First-principles data

We ran r²SCAN on layered perovskite Li2La2Ti3O10 and found that its bulk modulus is 131 GPa. When mobile holes (h⁺) in BaLaAuTe2Se in Cmcm is calculated with HSE06 + spin-orbit coupling, the highest power factor over relaxation time (300 K) is 4.0 ×10¹⁰ W/(m K² s), the highest power factor over relaxation time (600 K) is 12 ×10¹⁰ W/(m K² s) and the highest power factor over relaxation time (900 K) is 22 ×10¹⁰ W/(m K² s). When CdI in P-3m1 is calculated with r2SCAN+rVV10 shifted to the HSE06 gap, the refractive index at long wavelengths is 2.35, the electronic permittivity is 5.50, the refractive index at 589 nm is 2.55, the birefringence at long wavelengths is 0.186, the birefringence at 589 nm is 0.317 and the onset of direct absorption at 1 per μm is 2.63 eV. When TaTe3 in P21/m is calculated with r2SCAN+rVV10, the volume is 27.6 Å³/atom. We ran r²SCAN on Hf4BSe5 in C2/m and found that its formation energy is -1.37 eV/atom. We ran GGA-PBEsol on La4Ag3Zn in P4/mmm (at 4 GPa) and found that its lowest optical phonon at the zone centre (negative if imaginary) is 41.89 cm⁻¹. We ran OFR2 on Ba2SnSbO6 in Fm-3m and found that its density of states within about 0.2 eV of the Fermi level is 0.084 states/eV per atom. We ran r²SCAN on ZrNiGe in Pnma and found that its shear modulus is 90.2 GPa, its Young's modulus is 228 GPa, its Poisson ratio is 0.27, its density is 7.93 g/cm³, its hydrostatic bulk modulus is 163 GPa and its universal anisotropy index is 0.13. When CaI2 in P-3m1 is calculated with r2SCAN+rVV10, the quadrupole coupling size (I) is 31.0 MHz and the highest NQR line (I) is 9.31 MHz. We ran r2SCAN+rVV10 on CoMn2S3 in C2 and found that its density is 3.69 g/cm³, its energy above competing phases is 19 meV/atom and its cohesive energy is 4.41 eV/atom. When interstitial H in InAl3P4 in P-43m (in the growth that favours it most) is calculated with r2SCAN with HSE06 band edges, the formation energy with Fermi level at valence band top (charge +1) is 0.77 eV, the formation energy with Fermi level at valence band top (charge 0) is 2.70 eV and the formation energy with Fermi level at valence band top (charge -1) is 3.54 eV. We ran r2SCAN + spin-orbit coupling on C15 NbCo2 in Fd-3m and found that its spin magnetisation is 1.00 T. We ran GGA-PBEsol on LaYAsSb in R3m and found that its density of states within about 0.2 eV of the Fermi level is 0.159 states/eV per atom and its mean Fermi velocity is 5.761 10⁵ m/s. We ran r²SCAN on Sc2(SeO3)3·3H2O in R3c (remark: signs depend on the cell's orientation) and found that its second-harmonic coefficient (d33) is -2.89 pm/V, its second-harmonic coefficient (d31) is 0.78 pm/V and its second-harmonic coefficient (d22) is -0.20 pm/V. We ran HSE06 on LiCaCoH6 in F-43m and found that its calculated smallest direct gap is 4.515 eV. When BaSrY4O8 in Pmc21 is calculated with r²SCAN (remark: signs depend on the cell's orientation), the second-harmonic coefficient (d33) is 0.16 pm/V, the second-harmonic coefficient (d32) is -0.06 pm/V and the second-harmonic coefficient (d31) is -0.03 pm/V. We ran r²SCAN on Pu2C3 in I-43d and found that its states at Fermi level with spin-orbit coupling is 0.60 per eV per atom. When Co on Zn's site in Cu2ZnSiSe2S2 in C2 is calculated with r2SCAN with HSE06 band edges (remark: further charges may be stable), the emission width at 300 K (hole capture at charge -1) is 0.24 eV. When UB4O8 in C2/c is calculated with HSE06, the calculated band gap is 3.34 eV. When CuWO4 in P-1 (at 600 K) is calculated with r²SCAN, the lattice thermal conductivity (a) is 2.6 W/(m K), the lattice thermal conductivity (b) is 2.4 W/(m K) and the lattice thermal conductivity (c) is 2.6 W/(m K). We ran GGA-PBEsol on Ta2SiGe3 in P3m1 and found that its formation energy is 0.75 eV/atom. We ran r2SCAN+D3(BJ) on BaBi2O4 in C2/m (+2.4% biaxial strain in the (100) plane) and found that its energy relative to the unstrained cell is 4.971 meV/atom and its mean in-plane stress, positive in tension is 1.662 GPa. We ran r2SCAN+rVV10 on TaO2I in Cmcm (at 300 K) and found that its cubic forces at classical thermal displacements percent of harmonic is 14, its four phonon percent of heat carrying phonons scattering is 12 and its tunnelling percent of conductivity is 1. When the β-Ga1.75In0.25O3–β-In0.5Al0.5GaO3 heterointerface grown on β-Ga2O3(010) is calculated with a dielectric-dependent hybrid + spin-orbit coupling, the electron barrier from the first layer into the second is 0.102 eV, the calculated first layer's gap is 4.85 eV and the calculated second layer's gap is 4.69 eV. When Nb4Ti2Mo3 in P-3m1 is calculated with MACE-MPA-0 (machine-learned potential), the elastic constant C44 is 49.37 GPa, the Poisson's ratio (Hill average) is 0.406, the longitudinal speed of sound in a polycrystal is 5.193 km/s, the transverse speed of sound in a polycrystal is 2.061 km/s and the elastic Debye temperature is 270.7 K. When Ba2TiMoO6 in I4/mmm is calculated with r2SCAN+U shifted to the HSE06 gap, the refractive index at long wavelengths is 2.49, the electronic permittivity is 6.18, the refractive index at 589 nm is 2.91, the birefringence at long wavelengths is 0.019, the birefringence at 589 nm is 0.136 and the onset of direct absorption at 1 per μm is 2.39 eV. We ran r²SCAN on the LaNi2Al3(110) surface in Cmcm (Al-terminated, with La beneath) and found that its tensile surface stress averaged over directions is 1.6 N/m. We ran r2SCAN + spin-orbit coupling on mobile holes (h⁺) in Cu2MgSiSe3S in Cm and found that its Seebeck coefficient at 900 K (doping 1e+18 per cm³) is 785 μV/K, its Seebeck coefficient at 900 K (doping 1e+19 per cm³) is 587 μV/K, its Seebeck coefficient at 900 K (doping 1e+20 per cm³) is 391 μV/K and its Seebeck coefficient at 900 K (doping 1e+21 per cm³) is 210 μV/K. We ran r²SCAN on PtAu2Zn4 in Cmmm and found that its states at Fermi level with spin-orbit coupling is 0.30 per eV per atom. When an AlP(100)/BaCO3(101) stack is calculated with r2SCAN+rVV10, the work of separation is 1.09 J/m², the shortest distance across is 1.83 Å and the interface dipole is 2.92 eV. We ran r²SCAN on IrPt2Sn4 in R-3m and found that its unscreened plasma energy of free electrons is 5.84 eV, its least unscreened plasma energy over polarisations is 4.10 eV, its lowest plasmon is 15.10 eV, its plasmonic quality −ε1/ε2 at 633 nm is 0.03, its sunlight absorbed by an opaque piece is 41 % and its daylight through a 10 nm film is 29 %. When Nb2MoAl9 in Fmmm is calculated with GGA-PBEsol, the volume is 15.4 Å³/atom.